Computed values

Q: What does DD-r²SCANH give for Cd4MgS8Zn3 (space group Pm)?
A: The calculated widest gap near the Fermi level is 3.063 eV and the calculated gap between filled and empty levels is 3.063 eV.

Task: estimate the r2SCAN result for Hf15O32Os (space group P1).
Answer: density 10.20 g/cm³, energy above competing phases 38 meV/atom and cohesive energy 7.64 eV/atom

Task: estimate the vdW-DF3-opt2 result for Au3Cu7 (space group C2/m).
Answer: calculated band gap 0.00 eV

Task: estimate the PET-OMat-S (machine-learned potential) result for GaHg2NaS4 (space group P1).
Answer: transverse speed of sound in a polycrystal 1.622 km/s and elastic Debye temperature 184.6 K